DFT results

- CoLi2Si3(11-20) (#194), spin-unpolarized: r2SCAN work function 4.32 eV
- Ca7Ga3N2(110) (#65): r2SCAN+rVV10 work function 2.99 eV